Computed values

r2SCAN+D3(BJ) gives ZnPSeS₂ (P1̄) a unit cell volume (Z = 2) of 206.5 Å³ and a volume per atom of 20.65 Å³. DFT (PBEsol) predicts that Ca2BN2Cl (R-3m) has a unit cell volume (hexagonal axes, 18 atoms) of 308.9 Å³. DFT (PBEsol) predicts that Sr₄Bi₃ (I4̄3d) has a unit cell volume of 1011 Å³ and a number of formula units Z of 4. MACE-MPA-0 (machine-learned potential) gives Mg3In2Ga3 (C2/m) a unit cell volume (Z = 2) of 342.8 Å³. SevenNet-l3i5+D3(BJ) (machine-learned potential) predicts that Ga₂NAs (P4̄m2) (remark: doubtful: it relaxed to a cell whose proportions differ from the given one's by over 8%) has a unit cell volume (8 atoms) of 130.7 Å³. rVV10 gives PbSi₂Ge₃ (C222₁) a unit cell volume (24 atoms) of 621.9 Å³. DFT-LDA gives BaSrZn (P4/mmm) a unit cell volume of 214.9 Å³ and a number of formula units Z of 2. r2SCAN+SOC predicts that HfNbSnC (P3̄m1) has a unit cell volume of 132.6 Å³ and a number of formula units Z of 2. DFT (PBEsol) gives RhCu₂Al (F4̄3m) a unit cell volume of 199.9 Å³ and a number of atoms in the cell of 16. DFT (r2SCAN) predicts that Al₁₇P₁₈H₃ (R3m) has a unit cell volume (hexagonal axes, Z = 3) of 2242 Å³. DFT (r2SCAN) gives KSrTiTaO₆ (F4̄3m) a unit cell volume of 494.0 Å³ and a number of formula units Z of 4. rVV10 predicts that MoW₃S₇Te (P3m1) has a unit cell volume of 233.5 Å³, a number of formula units Z of 1 and a volume per atom of 19.46 Å³. vdW-DF-C09 predicts that Ta₃VS₁₀ (Pm) has a unit cell volume (Z = 1) of 363.5 Å³ and a volume per atom of 25.96 Å³. DFT-LDA predicts that LiNb₃O₈ (P2₁/c) has a unit cell volume of 528.0 Å³ and a number of atoms in the cell of 48. DFT (PBEsol) gives Rb₃Tl₂AgO₂S (P4̄m2) a unit cell volume of 264.6 Å³ and a number of formula units Z of 1. DFT (r2SCAN) predicts that CaNi₃Zn₂ (Cmmm) has a unit cell volume (Z = 2) of 174.4 Å³.